First-principles data

LaCu3Zn2 (#191); DFT (r2SCAN); net magnetic moment: 0.00 μB per formula unit